Calculated properties

Formula & Space group & Case & Theory & Remark & Result \\
\hline
Ni2SrGe & R-3m & - & PBEsol & - & volume 19 Å³/atom \\
InBiTeS2 & P21/m & point defect Sn_{Bi} & r²SCAN+rVV10 with HSE06 band edges & further charges may be stable & transition level above valence band (+1/-1) 0.69 eV; transition level below conduction band (+1/-1) 0.92 eV \\
YCu2Sn2 & P4/nmm & - & r2SCAN & - & mean Bader charge (Y) 1.70 e; mean Bader charge (Cu) -0.47 e; mean Bader charge (Sn) -0.38 e \\
PbLiKSe2 & C2/m & - & r²SCAN+rVV10 shifted to the HSE06 gap & - & calculated onset above band gap 0.23 eV; onset of direct absorption at 10 per μm 2.99 eV; direct absorption at 589 nm 0.00 per μm; efficiency of an ideal solar cell 0.5 μm thick by direct absorption 15.2 % \\
BiSr2F & Cmce & - & r²SCAN+rVV10 & - & energy above hull 99 meV/atom; cohesive energy 4.06 eV/atom; density 5.49 g/cm³; formation energy with spin-orbit coupling -2.211 eV/atom \\
(01-12) ZrMgLu3N5 surface & P3m1 & - & r2SCAN & - & surface energy 1.7 J/m2 \\
La3Te4 & I-43d & - & r²SCAN+rVV10 & - & mean on site force constant (La) 68 N/m; mean on site force constant (Te) 78 N/m \\
Pt6Sm2P3 & I41/amd & - & r2SCAN & - & electrons per atom (filled shells, Sm 5d) 2.2; band centre from the Fermi level (filled shells, Sm 5d) -3.58 eV; electrons per atom (filled shells, Pt 5d) 8.8; band centre from the Fermi level (filled shells, Pt 5d) -3.90 eV; electrons per atom (filled shells, P 3p) 3.6; band centre from the Fermi level (filled shells, P 3p) -5.42 eV \\